Task: estimate the r2SCAN+rVV10 result for RbFr2SbBr6 (Fm-3m).
Answer: Vzz at the Fr nucleus 0.00 ×10²¹ V/m², Vzz at the Rb nucleus 0.00 ×10²¹ V/m², Vzz at the Sb nucleus 0.00 ×10²¹ V/m², Vzz at the Br nucleus 20.6 ×10²¹ V/m², bromine electric field gradient (EFG) asymmetry parameter 0.00 and size of the Br NMR quadrupolar coupling CQ 154 MHz

Task: estimate the r²SCAN result for SnCu4Hf (F-43m).
Answer: Vzz at the Hf nucleus 0.00 ×10²¹ V/m², Vzz at the Cu nucleus -5.01 ×10²¹ V/m², copper electric field gradient (EFG) asymmetry parameter 0.00, size of the Cu NMR quadrupolar coupling CQ 26.7 MHz, Cu NQR frequency ν_NQR (highest line) 13.3 MHz and Vzz at the Sn nucleus 0.00 ×10²¹ V/m²